Calculated properties

## GaIn₃Se₄ (P3m1, #156)
PET-MAD-S 1.6+D3(BJ) (machine-learned potential) results
unit-cell volume: 225.0 Å³
number of formula units Z: 1

## YTlSe3 (R3m)
MACE-MPA-0+D3(BJ) (machine-learned potential) results
unit-cell volume (hexagonal axes, 15 atoms): 434.9 Å³